First-principles data

r²SCAN gives C11H9BrN2O2 (space group P-1) an E_g (r2SCAN, no SOC) of 3.14 eV.
r²SCAN gives BrClCu4I2 (space group I-42m) an E_g (r2SCAN, no SOC) of 1.19 eV.
r²SCAN predicts that La3Rb4S8Tl (space group R-3m) has an E_g (r2SCAN, no SOC) of 0.75 eV.
r²SCAN gives Ag2InO4Sc (space group P-3m1) an E_g (r2SCAN, no SOC) of 1.26 eV.
r²SCAN predicts that irarsite (AsIrS) (space group P213) has an E_g (r2SCAN, no SOC) of 1.90 eV.
r²SCAN gives AsLi6P (space group P-6m2) an E_g (r2SCAN, no SOC) of 1.04 eV.
r²SCAN predicts that C14H14Br4O5 (space group P-1) has an E_g (r2SCAN, no SOC) of 3.76 eV.
r²SCAN predicts that dipotassium tetrathiomolybdate (space group Pnma) has an E_g (r2SCAN, no SOC) of 1.56 eV.
r²SCAN gives SrAlNbO5 (space group C2/c) an E_g (r2SCAN, no SOC) of 3.70 eV.
r²SCAN gives Mg2ZnSe2S (space group Cmc21) an E_g (r2SCAN, no SOC) of 3.13 eV.
r²SCAN gives CsMg4Sb3 (space group P4/mmm) an E_g (r2SCAN, no SOC) of 1.25 eV.
r²SCAN gives TlLaS2 (space group R-3m) an E_g (r2SCAN, no SOC) of 2.28 eV.
r²SCAN gives C11H16BNO4 (space group P21) an E_g (r2SCAN, no SOC) of 4.43 eV.
When CdS (P63mc) is measured, the band gap is 2.4 eV (295 K). r²SCAN predicts that cadmium sulphide (space group Pmmn) has an E_g (r2SCAN, no SOC) of 1.64 eV.
r²SCAN gives Ca4Sb3 (space group Pbam) an E_g (r2SCAN, no SOC) of 0.38 eV.
r²SCAN gives C6H6CuIN2O (space group P21/c) an E_g (r2SCAN, no SOC) of 1.45 eV.